DFT results

According to DFT (r2SCAN), intermetallic IrPt2Al3 (space group P4/mmm) has a volume per atom of 14.1 Å^3/atom.